MnCd3Te4 [P-43m] / HSE06 (remark: not the ground state) / magnetic moment 0.6 μB per atom
YMn₄Al₈ [I4/mmm] / r2SCAN / magnetic moment 0.0 μB per atom
Ru₃RhCo₆ [P3m1] / r2SCAN / magnetic moment 1.0 μB per atom
FeCo₂Pb₃ [Pmma] / r2SCAN / magnetic moment 1.0 μB per atom
Ba3Bi2FeO9 [P-3m1] / r²SCAN+U / magnetic moment 0.0 μB per atom
Zr8C5 [R-3m] / r2SCAN / magnetic moment 0.0 μB per atom
Ag₂InGaSe₄ [I-4] / r²SCAN+rVV10 / magnetic moment 0.0 μB per atom
Al₅TiO₉ [P-1] / r2SCAN / magnetic moment 0.0 μB per atom
FeRuIr₆ [Cmmm] / LDA (remark: not the ground state) / magnetic moment 0.2 μB per atom
LiCuInF₆ [P4₂nm] / r²SCAN+U / magnetic moment 0.0 μB per atom
Na₂YHgF₈ [P-1] / r2SCAN / magnetic moment 0.0 μB per atom
Cr3Mn3B8 [Pmm2] / r2SCAN / magnetic moment 0.6 μB per atom
Co₅Ni₄ [I4/mmm] / r2SCAN / magnetic moment 1.3 μB per atom
VMoF₆ [R-3] / r²SCAN+U / magnetic moment 0.6 μB per atom
Sc₈Cu₂Ag [C2/m] / r2SCAN / magnetic moment 0.0 μB per atom
CeZn₂ [Imma] / r2SCAN / magnetic moment 0.0 μB per atom